First-principles data

r²SCAN with HSE06 band edges gives β-Ga2O3(100) with a Zr overlayer (remark: this method failed its lab check) an electron barrier height of 0.15 eV and a hole barrier height of 4.03 eV.
r2SCAN predicts that a (1 0 0)-oriented KAuBr3 surface (C2/m) (slab thickness = 10.8 Å) has an average nearest-neighbor distance of 2.621 Å, a separation of the film's two opposite outermost atomic planes of 10.59 Å and a minimum interatomic distance of 2.422 Å.
HSE06 gives MgZrCo4 (F-43m) a DOS near EF (about ±0.4 eV) of 0.416 states/eV per atom, a spin polarization near the Fermi level of -12.87 % and a maximum local spin moment of 1.858 μB.
r2SCAN predicts that Cu4AuSi (Imma) has an electronic DOS at the Fermi energy of 0.30 per eV per atom.